First-principles data

compound; symmetry; method; result; observed
CaLi2GeO4; I-42m, #121; DFT (r2SCAN); "elastic shear modulus 51.4 GPa; E-modulus 130 GPa; lateral contraction ratio ν 0.27; ρ 3.66 g/cm^3; hydrostatic bulk modulus 85.4 GPa; A^U 1.1"; -
ZnRu4Si3; P4/mmm, #123; DFT (r2SCAN); "elastic shear modulus 121 GPa; E-modulus 314 GPa; lateral contraction ratio ν 0.30; ρ 9.20 g/cm^3; hydrostatic bulk modulus 264 GPa; A^U 0.13"; -
Ba7Mg2Mn3V2O20; R-3m; r²SCAN+U; "elastic shear modulus 49 GPa; E-modulus 125 GPa"; -
NiPd3O6; R3; r²SCAN+U; "elastic shear modulus 69 GPa; E-modulus 186 GPa"; -
Sc6MgNi2; Immm; DFT (r2SCAN); "elastic shear modulus 20 GPa; E-modulus 55 GPa"; -
Al4Pd2HfSc; Amm2, #38; DFT (r2SCAN); "elastic shear modulus 71.4 GPa; E-modulus 181 GPa; lateral contraction ratio ν 0.27; ρ 6.67 g/cm^3; hydrostatic bulk modulus 128 GPa; A^U 0.46"; -
Zr5Pd; P4/mmm; DFT (r2SCAN); "elastic shear modulus 36.5 GPa; E-modulus 97.9 GPa; lateral contraction ratio ν 0.34; ρ 7.19 g/cm^3; hydrostatic bulk modulus 103 GPa; A^U 2.3"; -
SnCaTe2; Fd-3m, #227; r²SCAN+rVV10; "elastic shear modulus 26 GPa; E-modulus 65 GPa"; -
RhRuCoV; Pmmm, #47; DFT (r2SCAN); "elastic shear modulus 128 GPa; E-modulus 329 GPa; lateral contraction ratio ν 0.28; ρ 10.3 g/cm^3; hydrostatic bulk modulus 249 GPa; A^U 1.1"; -
SmSF; P4/nmm; DFT (r2SCAN); "elastic shear modulus 58.4 GPa; E-modulus 149 GPa; lateral contraction ratio ν 0.28; ρ 6.47 g/cm^3; hydrostatic bulk modulus 112 GPa; A^U 0.12"; density 6.49 g/cm³ (tetragonal PbFCl type, X-ray density)
Al3MgGeN5; C222_1, #20; DFT (r2SCAN); "elastic shear modulus 114 GPa; E-modulus 286 GPa"; -
Bi2Y4AsSe; P2/m, #10; r²SCAN+rVV10; "elastic shear modulus 45.3 GPa; E-modulus 112 GPa; lateral contraction ratio ν 0.24; ρ 7.01 g/cm^3; hydrostatic bulk modulus 71.2 GPa; A^U 0.88"; -
YNi2Ga2; P4/nmm; r²SCAN+rVV10; "elastic shear modulus 36 GPa; E-modulus 98 GPa"; -
TiHf7O16; P-1, #2; DFT (r2SCAN); "elastic shear modulus 97 GPa; E-modulus 251 GPa"; -
Hf2ScN2; Immm, #71; DFT (r2SCAN); "elastic shear modulus 113 GPa; E-modulus 281 GPa"; -
InTi4S8; R-3m; DFT (r2SCAN); "elastic shear modulus 29.9 GPa; E-modulus 68.1 GPa; lateral contraction ratio ν 0.14; ρ 3.36 g/cm^3; hydrostatic bulk modulus 22.1 GPa; A^U 3.1"; -
AgMgSr2; Amm2, #38; DFT (r2SCAN); "elastic shear modulus 9.4 GPa; E-modulus 24.8 GPa; lateral contraction ratio ν 0.32; ρ 3.59 g/cm^3; hydrostatic bulk modulus 23.0 GPa; A^U 0.93"; -
MgV4O10; P-1; r²SCAN+U; "elastic shear modulus 47 GPa; E-modulus 122 GPa"; -
KV4O10; Cmcm; r²SCAN+U; "elastic shear modulus 32.2 GPa; E-modulus 83.7 GPa; lateral contraction ratio ν 0.30; ρ 3.36 g/cm^3; hydrostatic bulk modulus 51.4 GPa; A^U 2.9"; -
HfTaP3O12; R3c, #161; DFT (r2SCAN); "elastic shear modulus 43.4 GPa; E-modulus 114 GPa; lateral contraction ratio ν 0.31; ρ 4.28 g/cm^3; hydrostatic bulk modulus 79.0 GPa; A^U 2.7"; -
InAu4Sc; C2/m, #12; DFT (r2SCAN); "elastic shear modulus 32 GPa; E-modulus 88 GPa"; -
Na2SrVO9P2; Pnma, #62; r²SCAN+U; "elastic shear modulus 49.8 GPa; E-modulus 126 GPa; lateral contraction ratio ν 0.26; ρ 3.59 g/cm^3; hydrostatic bulk modulus 87.8 GPa; A^U 0.10"; -
Ni3K2F8; R-3m, #166; r²SCAN+U; "elastic shear modulus 20 GPa; E-modulus 52 GPa"; -
Ta3La2O8S2; Pnnm, #58; DFT (r2SCAN); "elastic shear modulus 70.1 GPa; E-modulus 182 GPa; lateral contraction ratio ν 0.30; ρ 7.51 g/cm^3; hydrostatic bulk modulus 145 GPa; A^U 0.55"; -